Calculated properties

At the DFT-r2SCAN level, Mn8CoNiPt6 (Cmcm) shows a net magnetic moment of 0.00 μB/formula unit.